Calculated properties

ordered Zr0.5Ti0.5O2 in C2/c, #15 by AFQMC on cohesion (with the RPA's size correction) => cohesive energy by AFQMC 7.16 eV per atom, share of the cohesive energy that comes from correlation 37 %
Mg2Si2SbP3 in C2, #5 by AFQMC on cohesion (with the RPA's size correction) => cohesive energy by AFQMC 3.63 eV per atom, share of the cohesive energy that comes from correlation 45.1 %
BeSnAsP in Cc, #9 by AFQMC on cohesion (with the RPA's size correction) => cohesive energy by AFQMC 3.64 eV per atom, share of the cohesive energy that comes from correlation 46 %